Calculated properties

## intermetallic Sc4Ru5In (P4/mmm)
r²SCAN results
formation energy: -0.45 eV per atom

## intermetallic CoSn2 (I4/mcm)
r²SCAN results
colour CIELAB (L*): 77
colour CIELAB (a*): 2
colour CIELAB (b*): -1
colour CIELAB (C*): 3

## CsK2LiGe2Si2 (Pnma), start: r²SCAN
G₀W₀@r2SCAN results
least direct gap by G0W0 from r2SCAN: 2.39 eV
excess of the least direct gap over the band gap by G0W0 from r2SCAN: 0.00 eV

## Ba2O(SO4) (C2/m)
r²SCAN results
formation energy: -2.50 eV per atom

## MgLa2GeO6 (R-3)
HSE06 results
remark: without LO-TO splitting
highest zone-center phonon frequency: 734 cm⁻¹

## barium palladium hafnium oxide Ba5PdHf4O14 (P4/m)
the Bethe-Salpeter equation (on r2SCAN's bands) results
binding energy of the lowest singlet exciton by the Bethe-Salpeter equation: 2.025 eV
height of the lowest singlet exciton above the lowest triplet: 446.6 meV

## LuInS2 (P63/mmc)
GGA-PBEsol results
hole mass (harmonic mean over directions): 0.269 m_e
shear modulus (Hill average): 29.48 GPa
Young's modulus (Hill average): 73.87 GPa
elastic constant C11: 86.61 GPa
elastic constant C12: 26.43 GPa

## intermetallic WRh3Ir2 (Pmmn)
r²SCAN results
nearest neighbours (Rh–Ir): 2.68 Å
nearest neighbours (W–Rh): 2.68 Å

## Bi2SnS4 (R-3m)
r2SCAN+rVV10 results
gap slope with pressure: -81.0 meV/GPa
calculated gap slope with log volume: 2.86 eV
hydrostatic bulk modulus: 35.3 GPa

## B2 YCd (Pm-3m)
r²SCAN results
remark: metallic, and in good metals electrons carry most of the heat
electronic thermal conductivity by Wiedemann Franz at 300 K: 26 W/(m K)
bulk over shear modulus: 1.97
longitudinal sound speed: 4.02 km/s
transverse sound speed: 2.21 km/s
mean sound speed: 2.46 km/s
Debye temperature: 247 K
minimum lattice thermal conductivity: 0.53 W/(m K)

## C16H12O2S (P-1)
r2SCAN+rVV10 results
distance to the next valence band: 0.16 eV

## intermetallic Ti2MoSn (P4/mmm)
r²SCAN results
states at the Fermi level per eV per atom of its element (Ti 3d): 0.63
states at the Fermi level per eV per atom of its element (Mo 4d): 0.43
states at the Fermi level per eV per atom of its element (Sn 5s): 0.004
states at the Fermi level per eV per atom of its element (Sn 5p): 0.030

## intermetallic PrMgGa (P-62m)
r²SCAN results
nearest neighbours (Mg–Ga): 2.91 Å
nearest neighbours (Pr–Ga): 3.17 Å

## intermetallic YNiGaAl3 (Cmcm)
r²SCAN results
colour CIELAB (L*): 80
colour CIELAB (a*): 1
colour CIELAB (b*): 0.00
colour CIELAB (C*): 1

## intermetallic Ba2Rh2In3 (C2/m)
r²SCAN results
permittivity at 633 nm (ε1): 0.12
permittivity at 633 nm (ε2): 14

## monoclinic ZrO2, point defect Vac(O), Wyckoff 4e, x = 0.43, y = 0.17, z = 0.66
DD-RSH-CAM results
remark: further charges may be stable
zero phonon line (hole capture at charge +1): 4.34 eV
relaxation energy (hole capture at charge +1): 1.17 eV
mean phonon energy (hole capture at charge +1): 54 meV
lower bound on the Huang Rhys factor (hole capture at charge +1): 21.6
classical barrier to nonradiative capture (hole capture at charge +1): 2.15 eV
emission peak if radiative (hole capture at charge +1): 3.17 eV

## MnZn15 (P-6m2)
r²SCAN results
electrons per atom (filled shells, Mn 3d): 5.9
band centre from the Fermi level (filled shells, Mn 3d): -2.95 eV
electrons per atom (filled shells, Zn 3d): 10
band centre from the Fermi level (filled shells, Zn 3d): -8.12 eV

## intermetallic Y2Co4AlGa3 (Amm2), using the Y2Rh4AlGa3 cell parameters
GGA-PBEsol results
remark: without LO-TO splitting
highest zone-center phonon frequency: 331 cm⁻¹

## La3Te2S (P-3m1)
r²SCAN results
phonon energy below which half of the resistivity at 77 K lies: 9.5 meV

## copper aluminum titanium sulfide Cu5Al9TiS20 (R-3m)
r²SCAN results
resistivity times mean free path: 29.3 10⁻¹⁶ Ω m²
resistivity times mean free path, along the best axis: 26.1 10⁻¹⁶ Ω m²
resistivity times mean free path, along the worst axis: 38.5 10⁻¹⁶ Ω m²
spin polarisation of the current, negative for the minority spin: 0.00 %

## Sr2YAsO6 (Fm-3m)
r²SCAN results
energy above hull: 67 meV/atom
cohesive energy: 5.60 eV/atom
density: 5.56 g/cm³

## Cu3AgCl4 (I-42m), +1.6% biaxial strain in the (001) plane, other dimensions held
HSE06 results
calculated smallest direct gap: 2.159 eV
energy relative to the unstrained cell: 2.918 meV/atom
mean in-plane stress, positive in tension: 1.287 GPa

## intermetallic MgCoIn2 (Cmcm)
r²SCAN results
elastic constant (C44): 32.4 GPa
elastic constant (C55): 68.0 GPa
elastic constant (C66): 47.7 GPa

## intermetallic RuIr (Pmma)
BEEF-vdW results
density of states within about 0.2 eV of the Fermi level: 0.997 states/eV per atom
mean Fermi velocity: 4.760 10⁵ m/s